We ran DFT (r2SCAN) on Os6WHf2Sc3 (P-3m1) and found that its total magnetic moment is 0.00 μB/formula unit.
We ran DFT (r2SCAN) on Ge2SiO6 (P42/mnm) and found that its total magnetic moment is 0.00 μB/formula unit.
We ran r²SCAN+rVV10 on InY3O6 (R-3) and found that its total magnetic moment is 0.00 μB/formula unit.
We ran hybrid DFT (HSE06) on K2Ru2O11P2 (R32) and found that its total magnetic moment is 0.00 μB/formula unit.
When BiSr3NaO6 (R-3c) is calculated with DFT (r2SCAN), the total magnetic moment is 0.00 μB/formula unit.
When Ni6PtCo (P-6m2) is calculated with r²SCAN+rVV10, the total magnetic moment is 6.92 μB/formula unit.
We ran DFT (r2SCAN) on Tl5Ti4Sc (P4/mmm) (remark: doubtful: the cells may be in different spin or electronic states, so their differences needn't come from the stated change; another spin order may be lower) and found that its total magnetic moment is 0.70 μB/formula unit.
When Mn3VC (P4/mmm) is calculated with DFT (r2SCAN), the total magnetic moment is 0.00 μB/formula unit.
We ran DFT (r2SCAN) on Pt8AsTe7 (R3m) and found that its total magnetic moment is 0.00 μB/formula unit.
When Al6CoFe3 (P4/mmm) is calculated with DFT (r2SCAN) (remark: the magnetic order is undecided), the total magnetic moment is 1.04 μB/formula unit.